r2SCAN+rVV10 run on Sr2AtIF2 [P4mm, tetragonal] finished: magnetic moment = 0.00 μB/formula unit
r2SCAN+U run on Mg3Mo2O6 [C2/c, monoclinic] finished: magnetic moment = 0.00 μB/formula unit